Simulation summary

| crystal | symmetry | theory | exciton binding energy in the hydrogenic Wannier model [eV] | effective Bohr radius of the Mott-Wannier exciton [Å] |
|---|---|---|---|---|
| ThOSe | P4/nmm | the Wannier-Mott model (on r²SCAN's masses and permittivity) | 0.047 | 20.0 |